First-principles data

* WGeSi in I4mm: DFT (LDA) volume of the unit cell (Z = 2) 83.30 Å³, volume per atom 13.88 Å³
* NiSnAs in Pmn21: DFT-r2SCAN unit cell volume (6 atoms) 109.7 Å³
* Pt5Pd3 in R-3m: DFT-r2SCAN unit cell volume (hexagonal axes) 363.7 Å³, number of formula units Z 3
* PtTe2 in Pnma: PET-OMAD-S (machine-learned potential) unit cell volume (12 atoms) 295.5 Å³
* NaSc2BiO6 in R3: DFT-PBEsol unit cell volume (hexagonal axes) 382.3 Å³, number of atoms in the cell 30
* CaGd4O7 in P-1: DFT-r2SCAN cell volume 717.1 Å³, number of atoms in the cell 48, volume per atom 14.94 Å³
* Ta4Al in I4/m: EAM (force field) (remark: doubtful: it relaxed to a cell whose proportions differ from the given one's by over 8%) volume of the unit cell (10 atoms) 181.8 Å³
* YNbGe in I4/mmm: PET-MAD-S 1.6 (machine-learned potential) cell volume V 256.8 Å³, number of formula units Z 4
* Ag4Al in Immm: PET-OMAD-S (machine-learned potential) volume of the unit cell 163.3 Å³, number of formula units Z 2
* ZnAu2Al in P4/mmm: DFT-HSE06 cell volume 63.83 Å³, number of formula units Z 1, volume per atom 15.96 Å³
* CuY in Pm-3m: DFT (LDA) volume of the conventional unit cell 38.12 Å³, number of formula units Z 1, volume per atom 19.06 Å³
* SnGe2S3 in I4/mmm: PET-MAD-S 1.6 (machine-learned potential) volume of the conventional unit cell (12 atoms) 261.2 Å³
* WMo2 in Fmmm: DFT-HSE06 cell volume V (12 atoms) 186.5 Å³
* Ti3Ni4 in I4/mmm: DFT-PBEsol conventional cell volume 177.4 Å³, number of atoms in the cell 14
* TiNbRuCo in P4mm: DFT-PBE volume of the conventional unit cell 58.50 Å³, number of formula units Z 1
* TaWS4 in Cm: PBE+D3(BJ) unit-cell volume (Z = 2) 214.8 Å³